First-principles data

Compound; Space group; Theory; Incompressibility [GPa]
tetragonal Cu2MgSiS4; I-42m, #121; r²SCAN; 81
triclinic NaGaGeSeS3; P1, #1; PBEsol; 24
chalcopyrite LiInSe2; I-42d, #122; r²SCAN; 34
Pt8Al21; I41/a; r²SCAN; 146
cubic BiMg2O4; Fd-3m, #227; r²SCAN; 134
rhombohedral Ni2Cu3Ga8; R-3m, #166; r²SCAN; 114
monoclinic Sc2Zr3Ge4; P21/c, #14; PBEsol; 116
hexagonal Zr3Nb2Ir3; P63/mcm, #193; r²SCAN; 194